At the DFT (r2SCAN) level, ZrAuTl (F-43m) shows a magnetic moment of 0.00 μB per formula unit.
According to r²SCAN+rVV10, Pd<sub>4</sub>Te<sub>3</sub>Br<sub>4</sub> (P-1) has a magnetic moment of 0.00 μB/formula unit.
At the hybrid DFT (HSE06) level, LiCuMnSe2 (I-4) shows a magnetic moment of 0.00 μB per formula unit.
At the r²SCAN+rVV10 level, CaLaAlSiTe<sub>2</sub> (R-3m) shows a net magnetic moment of 0.00 μB per formula unit.
At the DFT (r2SCAN) level, LuY(BO3)2 (P2/c) shows a magnetic moment of 0.00 μB per formula unit.
At the DFT (r2SCAN) level, Mo3Co3Cu (R3m) (remark: another spin order may be lower) shows a total magnetic moment of 4.70 μB per formula unit.
At the r²SCAN+U level, Li<sub>2</sub>Mn(O<sub>2</sub>)<sub>3</sub> (R-3) shows a total magnetic moment of 0.00 μB per formula unit.
At the DFT (r2SCAN) level, copper protactinium oxide (CuPa<sub>2</sub>O<sub>6</sub>) (Immm) shows a total spin moment per formula unit of 0.00 μB.
According to DFT (r2SCAN), Mg<sub>2</sub>InSbN<sub>4</sub> (Pc) has a total magnetic moment per formula unit of 0.00 μB.
At the r²SCAN+U level, Y2Cr2O7 (C2/m) shows a total magnetic moment per formula unit of 0.00 μB.
At the DFT (PBEsol) level, perovskite LiNiH<sub>3</sub> shows a magnetic moment per formula unit of 0.00 μB.
According to PBE+U, cesium manganese copper fluoride (Cs<sub>3</sub>MnCu<sub>2</sub>F<sub>9</sub>) (P4/mmm) (remark: another spin order may be lower) has a magnetic moment of 3.0 μB per formula unit.